Simulation summary

rhombohedral Pb3HgSnS5 [R3m, rhombohedral] by GGA-PBEsol (remark: doubtful: the gap is so narrow that the bands may be inverted) => direction-averaged hole mass mh (harmonic mean) 0.310 m_e
filled skutterudite CeFe4P12 [Im-3] by r²SCAN => conduction-band density-of-states effective mass 28 m_e, effective density of states for electrons at T = 300 K 3.7e+21 cm^-3, energy separation between the two lowest conduction bands 0.00 eV, hole effective mass 0.85 m_e, density-of-states mass md* for holes 0.91 m_e, valence band effective density of states Nv at 300 K 2.2e+19 cm^-3
orthorhombic NbFe4B2 [Cmmm, orthorhombic] by r²SCAN => average net Bader charge per Nb atom 1.44 e, average net Bader charge per Fe atom 0.09 e, average net Bader charge per B atom -0.90 e
orthorhombic Sr4Ni3P [Pmm2, orthorhombic] by r²SCAN => density ρ 4.485 g/cm3, avg. NN distance rNN 2.631 Å, cell length a 4.176 Å, length of lattice vector b 4.526 Å, unit cell dimension c 10.92 Å, mean first-shell distance at the Ni site 2.766 Å